| formula | symmetry | functional | result |
|---|---|---|---|
| hexagonal MoReTe4 | P-6m2 | rev-vdW-DF2 | cell volume 153.2 Å³; number of formula units Z 1 |
| trigonal Ga4AlBAs6 | P3m1 | SCAN | unit cell volume (12 atoms) 255.9 Å³ |
| monoclinic NaCeP2Se6 | P2_1/c | r²SCAN+rVV10 | volume of the unit cell (40 atoms) 1010 Å³ |
| hexagonal Ti5Ge3 | P6_3/mcm | DFT (PBE) | unit-cell volume 259.9 Å³; number of atoms in the cell 16 |
| triclinic BiSbF | P1 | r²SCAN+rVV10 | unit cell volume 946.5 Å³; number of formula units Z 13 |
| triclinic Mn2OF5 | P1 | r²SCAN+U | unit cell volume (8 atoms) 91.68 Å³; volume per atom 11.46 Å³ |
| trigonal TaNb3N4Br4 | P3m1 | PBE+D3(BJ) | unit cell volume (12 atoms) 205.9 Å³ |
| K2Ge2TeO8 | C2/m | r²SCAN+rVV10 | unit cell volume 360.4 Å³; number of atoms in the cell 26 |
| K2Ti2O5 | Fdd2 | r²SCAN+U | cell volume (Z = 8) 1351 Å³ |
| BaSiN2 | Cmce | DFT (r2SCAN) | unit cell volume (32 atoms) 487.7 Å³ |
| LuYO3 | P63cm | DFT (r2SCAN) | volume of the unit cell (Z = 6) 432.6 Å³ |
| tetragonal Rb2ZnGeSe4 | I-42m | BEEF-vdW | volume of the unit cell (Z = 2) 488.8 Å³ |
| sphalerite (ZnS) | - | DFT (r2SCAN) | unit cell volume 156.3 Å³; number of formula units Z 4; volume per atom 19.54 Å³ |
| triclinic SrSc2SiO6 | P-1 | DFT (r2SCAN) | unit cell volume 277.6 Å³; number of atoms in the cell 20; volume per atom 13.88 Å³ |
| trigonal K3PbCd2F9 | P-3m1 | DFT (r2SCAN) | unit cell volume (15 atoms) 277.3 Å³ |
| cubic NiAl2 | Fm-3m | DFT-LDA | volume of the conventional unit cell (Z = 4) 174.4 Å³ |
| orthorhombic LiSrSb | Pnma | DFT (r2SCAN) | unit cell volume (12 atoms) 330.4 Å³ |
| trigonal YScAu2Sn2 | P3m1 | MS-PBEl | unit-cell volume 133.8 Å³; number of formula units Z 1 |
| simple cubic Sb | - | DFT (PBEsol) | cell volume (1 atom) 28.69 Å³; volume per atom 28.69 Å³ |
| cubic La4Pb3 | I-43d | r²SCAN+rVV10 | conventional cell volume (Z = 4) 961.0 Å³; volume per atom 34.32 Å³ |
| SnSi2O6 | C2 | rigid-ion Morse (force field) | unit cell volume (Z = 2) 266.8 Å³; volume per atom 14.82 Å³ |
| tetragonal Nb5MoSn2 | P-4m2 | SOGGA11 | unit-cell volume (8 atoms) 147.1 Å³; volume per atom 18.39 Å³ |
| orthorhombic HfGe2 | Cmcm | CHGNet 0.3.0 (machine-learned potential) | unit-cell volume (12 atoms) 218.4 Å³ |
| hexagonal Na3Gd3IrAs4 | P6_3mc | PBE+U | unit cell volume 528.2 Å³; number of atoms in the cell 22 |
| Si4SnGe3 | P-43m | GFN1-xTB (tight binding) | unit cell volume 191.9 Å³; number of formula units Z 1; volume per atom 23.98 Å³ |
| rhombohedral CsInS2 | R-3m | DFT (r2SCAN) | unit cell volume (hexagonal axes, 12 atoms) 325.2 Å³ |
| monoclinic Cs2Ga2As2O | C2/m | DFT (r2SCAN) | unit-cell volume 374.1 Å³; number of atoms in the cell 14 |
| hexagonal Sc2SeTe2 | P-6m2 | DFT (PBE) | volume of the unit cell 153.4 Å³; number of formula units Z 1 |
| hexagonal Cs5KBi2 | P-6m2 | BEEF-vdW | unit cell volume 491.2 Å³; number of formula units Z 1; volume per atom 61.40 Å³ |
| rock-salt LaP | - | DFT (PBEsol) | conventional cell volume (Z = 4) 213.7 Å³ |
| trigonal CaInGeH | P3m1 | LAK | unit-cell volume 86.46 Å³; number of atoms in the cell 4 |
| cubic Mg3Sn | Pm-3m | DFT (r2SCAN) | unit cell volume (Z = 1) 88.40 Å³ |